{"formula": "NdCoSi2", "sg": "Cmcm", "xc": "DFT (r2SCAN)", "ħω_ph at 50% of cumulative ρ(77 K) [meV]": 10}
{"formula": "A15 OsMo3", "xc": "PBEsol with spin–orbit coupling", "ħω_ph at 50% of cumulative ρ(77 K) [meV]": 12}
{"formula": "ScGe (scandium monogermanide)", "sg": "Cmcm", "xc": "DFT (r2SCAN)", "ħω_ph at 50% of cumulative ρ(77 K) [meV]": 18}
{"formula": "NdPdGa", "sg": "Pnma", "xc": "DFT (r2SCAN)", "ħω_ph at 50% of cumulative ρ(77 K) [meV]": 8.8}
{"formula": "Y2Ga2Te", "sg": "R-3m", "xc": "DFT (r2SCAN)", "ħω_ph at 50% of cumulative ρ(77 K) [meV]": 16}
{"formula": "lanthanum ruthenium boride (LaRu2B2)", "sg": "Fddd", "xc": "DFT (r2SCAN)", "ħω_ph at 50% of cumulative ρ(77 K) [meV]": 12}